DFT results

1. MgMnCu2P2 [Pmn21]: DFT-r2SCAN cell volume 170.4 Å³, number of formula units Z 2, volume per atom 14.20 Å³
2. Ga3AsSb2 [I-4m2, #119]: DFT-PBEsol unit cell volume 318.6 Å³, number of formula units Z 2, volume per atom 26.55 Å³